Calculated properties

Compound, Symmetry, Functional, Result
UMn6Ge6, Immm, r2SCAN meta-GGA, unit cell volume (Z = 2) 384.3 Å³; volume per atom 14.78 Å³
cubic scandium(III) nitride, -, PET-OMat-S+D3(BJ) (machine-learned potential), volume of the unit cell 89.78 Å³; number of formula units Z 4
CuGe2P3, Cc, r²SCAN+D3(BJ)-ATM, conventional cell volume (Z = 4) 453.4 Å³; volume per atom 18.89 Å³
As2 Bi1 Ca4 Cd2 Sb1, Cm, r2SCAN meta-GGA, unit cell volume 568.3 Å³; number of atoms in the cell 20
Ga1 Si1, F-43m, PET-OMat-S (machine-learned potential), conventional cell volume 183.2 Å³; number of formula units Z 4
O2 S2 Y2 Zr1, P6_3/mmc, r2SCAN meta-GGA, cell volume V 238.0 Å³; number of formula units Z 2; volume per atom 17.00 Å³
sodium lithium vanadium bromide NaLi2VBr6, R3, r²SCAN+U+rVV10, conventional cell volume (hexagonal axes) 734.1 Å³; number of atoms in the cell 30
rubidium trichlorostannate, R3m, r2SCAN meta-GGA, "volume of the unit cell (hexagonal axes, 15 atoms) 780.0 Å³"